## Ti₃Ge (I4̄)
r²SCAN results
plasma frequency anisotropy ωp,mid/ωp,max along the principal axes: 0.67
solar-weighted absorptance of a planar surface: 45 %
visible light transmittance of a film 10 nm thick: 25 %
plasmonic quality factor −ε1/ε2 at 633 nm: 0.00
R at 633 nm: 52 %
variation of reflectance R with polarisation at 633 nm: 1 points

## Sr₅Sm₂Rh (R3̄m)
r²SCAN results
plasma frequency anisotropy ωp,mid/ωp,max along the principal axes: 0.95
solar-weighted absorptance of a planar surface: 45 %
visible light transmittance of a film 10 nm thick: 45 %
plasmonic quality factor −ε1/ε2 at 633 nm: 0.44
R at 633 nm: 53 %
variation of reflectance R with polarisation at 633 nm: 5 points

## La3Cu2Ge4 (P-62m)
r²SCAN results
plasma frequency anisotropy ωp,mid/ωp,max along the principal axes: 1
solar-weighted absorptance of a planar surface: 50 %
visible light transmittance of a film 10 nm thick: 29 %
plasmonic quality factor −ε1/ε2 at 633 nm: 0.00
R at 633 nm: 46 %
variation of reflectance R with polarisation at 633 nm: 13 points

## HfZr₂C₂ (C2/c)
r²SCAN results
plasma frequency anisotropy ωp,mid/ωp,max along the principal axes: 0.95
solar-weighted absorptance of a planar surface: 52 %
visible light transmittance of a film 10 nm thick: 33 %
plasmonic quality factor −ε1/ε2 at 633 nm: 0.00
R at 633 nm: 47 %
variation of reflectance R with polarisation at 633 nm: 15 points

## Tl₃TaS₂ (P6̄m2)
r²SCAN+rVV10 results
plasma frequency anisotropy ωp,mid/ωp,max along the principal axes: 1
solar-weighted absorptance of a planar surface: 36 %
visible light transmittance of a film 10 nm thick: 42 %
plasmonic quality factor −ε1/ε2 at 633 nm: 0.73
R at 633 nm: 66 %
variation of reflectance R with polarisation at 633 nm: 12 points

## Sc₃Te₄ (R3m)
r²SCAN results
plasma frequency anisotropy ωp,mid/ωp,max along the principal axes: 1
solar-weighted absorptance of a planar surface: 65 %
visible light transmittance of a film 10 nm thick: 37 %
plasmonic quality factor −ε1/ε2 at 633 nm: 0.00
R at 633 nm: 35 %
variation of reflectance R with polarisation at 633 nm: 3 points

## Li8Pb3 (R-3m)
r²SCAN+rVV10 results
plasma frequency anisotropy ωp,mid/ωp,max along the principal axes: 1
solar-weighted absorptance of a planar surface: 47 %
visible light transmittance of a film 10 nm thick: 49 %
plasmonic quality factor −ε1/ε2 at 633 nm: 0.20
R at 633 nm: 42 %
variation of reflectance R with polarisation at 633 nm: 29 points

## Ag₇Sn (P6̄m2)
r²SCAN+rVV10 results
plasma frequency anisotropy ωp,mid/ωp,max along the principal axes: 0.79
solar-weighted absorptance of a planar surface: 20 %
visible light transmittance of a film 10 nm thick: 30 %
plasmonic quality factor −ε1/ε2 at 633 nm: 1.55
R at 633 nm: 79 %
variation of reflectance R with polarisation at 633 nm: 3 points

## W4N8H7 (R3m)
r²SCAN results
plasma frequency anisotropy ωp,mid/ωp,max along the principal axes: 1
solar-weighted absorptance of a planar surface: 75 %
visible light transmittance of a film 10 nm thick: 62 %
plasmonic quality factor −ε1/ε2 at 633 nm: 0.00
R at 633 nm: 25 %
variation of reflectance R with polarisation at 633 nm: 11 points

## Y3Bi2Te (P-3m1)
r²SCAN+rVV10 results
plasma frequency anisotropy ωp,mid/ωp,max along the principal axes: 1
solar-weighted absorptance of a planar surface: 61 %
visible light transmittance of a film 10 nm thick: 36 %
plasmonic quality factor −ε1/ε2 at 1550 nm: 2.71
R at 1550 nm: 82 %
variation of reflectance R with polarisation at 1550 nm: 2 points

## Cu2Cr3TiSe8 (R-3m)
r²SCAN results
plasma frequency anisotropy ωp,mid/ωp,max along the principal axes: 0.92
solar-weighted absorptance of a planar surface: 64 %
visible light transmittance of a film 10 nm thick: 37 %
plasmonic quality factor −ε1/ε2 at 633 nm: 0.00
R at 633 nm: 38 %
variation of reflectance R with polarisation at 633 nm: 3 points

## Sc₃Ir₂Cu (Cmmm)
r²SCAN results
plasma frequency anisotropy ωp,mid/ωp,max along the principal axes: 0.92
solar-weighted absorptance of a planar surface: 42 %
visible light transmittance of a film 10 nm thick: 38 %
plasmonic quality factor −ε1/ε2 at 633 nm: 0.38
R at 633 nm: 57 %
variation of reflectance R with polarisation at 633 nm: 2 points

## Co₂N (Pnnm)
r²SCAN results
remark: only rough, in a semimetal
plasma frequency anisotropy ωp,mid/ωp,max along the principal axes: 0.86

## Li3Cd (Pm-3m)
r²SCAN results
plasma frequency anisotropy ωp,mid/ωp,max along the principal axes: 1
solar-weighted absorptance of a planar surface: 10 %
visible light transmittance of a film 10 nm thick: 50 %
plasmonic quality factor −ε1/ε2 at 633 nm: 4.19
R at 633 nm: 90 %
variation of reflectance R with polarisation at 633 nm: 0 points

## Hg₂Ga₃ (I4̄3d)
r²SCAN results
plasma frequency anisotropy ωp,mid/ωp,max along the principal axes: 1
solar-weighted absorptance of a planar surface: 16 %
visible light transmittance of a film 10 nm thick: 16 %
plasmonic quality factor −ε1/ε2 at 633 nm: 1.62
R at 633 nm: 84 %
variation of reflectance R with polarisation at 633 nm: 0 points

## LiNb₁₀O₁₈ (P2₁/c)
r²SCAN results
plasma frequency anisotropy ωp,mid/ωp,max along the principal axes: 0.83
solar-weighted absorptance of a planar surface: 71 %
visible light transmittance of a film 10 nm thick: 50 %
plasmonic quality factor −ε1/ε2 at 633 nm: 0.00
R at 633 nm: 30 %
variation of reflectance R with polarisation at 633 nm: 8 points

## IrGe (Pnma)
r²SCAN results
plasma frequency anisotropy ωp,mid/ωp,max along the principal axes: 0.78
solar-weighted absorptance of a planar surface: 50 %
visible light transmittance of a film 200 nm thick: 0.00 %
plasmonic quality factor −ε1/ε2 at 555 nm: 0.00
R at 555 nm: 45 %
variation of reflectance R with polarisation at 555 nm: 14 points

## Pd5B (C2/m)
r²SCAN results
plasma frequency anisotropy ωp,mid/ωp,max along the principal axes: 0.94
solar-weighted absorptance of a planar surface: 35 %
visible light transmittance of a film 10 nm thick: 27 %
plasmonic quality factor −ε1/ε2 at 633 nm: 0.445
R at 633 nm: 63 %
variation of reflectance R with polarisation at 633 nm: 0 points